{"formula": "hexagonal Cu₃Sn", "sg": "P6₃/mmc", "case": "dilute Ru impurity", "xc": "DFT (r2SCAN)", "remark": "it replaces Cu", "enthalpy of solution at saturation [eV]": 0.91, "relaxation volume ΔV_rel [Å³ per solute atom]": 1.9}
{"formula": "WC-type ZrTe", "case": "dilute Cu impurity", "xc": "DFT (r2SCAN)", "remark": "it replaces Zr", "enthalpy of solution at saturation [eV]": 1.66, "relaxation volume ΔV_rel [Å³ per solute atom]": 5.8}
{"formula": "Ti₂AlN MAX phase", "case": "dilute Au impurity", "xc": "DFT (r2SCAN)", "remark": "it replaces Al", "enthalpy of solution at saturation [eV]": 0.11, "relaxation volume ΔV_rel [Å³ per solute atom]": 1.8}
{"formula": "orthorhombic LaNi₂Al₃", "sg": "Cmcm", "case": "dilute Mo impurity", "xc": "DFT (r2SCAN)", "remark": "it replaces Ni", "enthalpy of solution at saturation [eV]": 1.43, "relaxation volume ΔV_rel [Å³ per solute atom]": 12.8}
{"formula": "L10 FePt", "sg": "P4/mmm", "case": "dilute Rh solute", "xc": "DFT (r2SCAN)", "remark": "it replaces Pt", "enthalpy of solution at saturation [eV]": 0.03, "relaxation volume ΔV_rel [Å³ per solute atom]": -0.7, "magnetic moment m of the solute [μ_B]": 0.8}
{"formula": "tetragonal BaNb₇O₉", "sg": "P4/mmm", "case": "dilute In impurity", "xc": "DFT (r2SCAN)", "remark": "it replaces Ba", "enthalpy of solution at saturation [eV]": 1.72, "relaxation volume ΔV_rel [Å³ per solute atom]": -0.5}
{"formula": "D019 WCo3", "sg": "P63/mmc", "case": "dilute Ti solute", "xc": "DFT (r2SCAN)", "remark": "it replaces W", "enthalpy of solution at saturation [eV]": -0.08, "relaxation volume ΔV_rel [Å³ per solute atom]": 0.4, "magnetic moment m of the solute [μ_B]": 0.1}
{"formula": "cubic ScAg₂Al", "sg": "Fm-3m", "case": "dilute Si impurity", "xc": "DFT (r2SCAN)", "remark": "it replaces Ag", "enthalpy of solution at saturation [eV]": 0.90, "relaxation volume ΔV_rel [Å³ per solute atom]": -2.7}
{"formula": "tetragonal Ta₄N₅", "sg": "I4/m", "case": "dilute Pt impurity", "xc": "DFT (r2SCAN)", "remark": "it replaces N", "enthalpy of solution at saturation [eV]": 3.42, "relaxation volume ΔV_rel [Å³ per solute atom]": 7.9}
{"formula": "CsCl-type RuSi", "sg": "Pm-3m", "case": "dilute Al impurity", "xc": "DFT (r2SCAN)", "remark": "it replaces Si", "enthalpy of solution at saturation [eV]": -0.16, "relaxation volume ΔV_rel [Å³ per solute atom]": 0.4}